{"formula": "Pd2GeO6", "sg": "C2/m", "xc": "rVV10", "bulk modulus [GPa]": 79}
{"formula": "Sc2Te2Se", "sg": "R-3m", "xc": "r2SCAN+rVV10", "bulk modulus [GPa]": 33}
{"formula": "SrPtAl2", "sg": "P2_1/m", "xc": "PET-OMat-S (machine-learned potential)", "bulk modulus [GPa]": 63}
{"formula": "ZrGe2O6", "sg": "Pbcn", "xc": "r²SCAN", "bulk modulus [GPa]": 231}
{"formula": "La3MgPd12", "sg": "P4/mmm", "xc": "r²SCAN", "bulk modulus [GPa]": 122}
{"formula": "Sb(BF4)F4", "sg": "Cmcm", "xc": "r2SCAN+rVV10", "bulk modulus [GPa]": 15}
{"formula": "Co4Zn5", "sg": "I4/mmm", "xc": "r²SCAN", "bulk modulus [GPa]": 135}
{"formula": "Al7N2P5", "sg": "R3m", "xc": "SevenNet-l3i5 (machine-learned potential)", "bulk modulus [GPa]": 94}
{"formula": "La2Rh2Sn", "sg": "C2/c", "xc": "r²SCAN", "bulk modulus [GPa]": 92}
{"formula": "Ta5WV4", "sg": "P4/mmm", "xc": "MACE-MPA-0 (machine-learned potential)", "bulk modulus [GPa]": 195}
{"formula": "Li3Bi3Te2O12", "sg": "Ia-3d", "xc": "r²SCAN", "bulk modulus [GPa]": 118}
{"formula": "FeNiPt2", "sg": "P4/mmm", "xc": "r²SCAN", "bulk modulus [GPa]": 232}
{"formula": "TaPt6Zn", "sg": "Fm-3m", "xc": "r²SCAN", "bulk modulus [GPa]": 263}
{"formula": "NiGeO2", "sg": "P2_1", "xc": "r2SCAN+U", "bulk modulus [GPa]": 19}
{"formula": "Magnéli phase V5O9", "xc": "r2SCAN+rVV10", "bulk modulus [GPa]": 219}
{"formula": "Ti2Cd", "sg": "I4/mmm", "xc": "r²SCAN", "bulk modulus [GPa]": 99}
{"formula": "La5ZnGa4", "sg": "P4/mmm", "xc": "r²SCAN", "bulk modulus [GPa]": 54}
{"formula": "BaVF4", "sg": "Cmc2_1", "xc": "r2SCAN+U", "bulk modulus [GPa]": 62}
{"formula": "VMoP2", "sg": "P-3m1", "xc": "PET-MAD-S 1.6 (machine-learned potential)", "bulk modulus [GPa]": 187}
{"formula": "HfRhPt2", "sg": "P4/mmm", "xc": "r²SCAN", "bulk modulus [GPa]": 250}
{"formula": "Ca2Ag4InSn3", "sg": "P-4m2", "xc": "r²SCAN", "bulk modulus [GPa]": 58}
{"formula": "Nb2VMn3", "sg": "P6_3/mmc", "xc": "r²SCAN", "bulk modulus [GPa]": 134}
{"formula": "CaMg2MoN4", "sg": "Pmn21", "xc": "r²SCAN", "bulk modulus [GPa]": 115}
{"formula": "Ti(CO3)2", "sg": "P21/c", "xc": "r²SCAN", "bulk modulus [GPa]": 37}